- YCoRu2Ga4 [R-3m, no. 166], ruthenium-99 Mössbauer spectra: r²SCAN chemical isomer shift of Ru relative to ruthenium metal -0.41 mm/s, Ru quadrupole coupling constant -0.02 mm/s
- LaRu2C2 [Fddd], 99Ru Mössbauer spectrum: r²SCAN chemical isomer shift of Ru relative to ruthenium metal -0.15 mm/s, Ru quadrupole coupling constant -0.36 mm/s, Ru-site Vzz -4.63 ×10²¹ V/m², ηQ(Ru) 0.70
- Sc4Ru2CuZn [R-3m, no. 166], ruthenium-99 Mössbauer spectra: r²SCAN chemical isomer shift of Ru relative to ruthenium metal 0.14 mm/s, Ru quadrupole coupling constant -0.02 mm/s, Ru-site Vzz -0.26 ×10²¹ V/m², ηQ(Ru) 0.00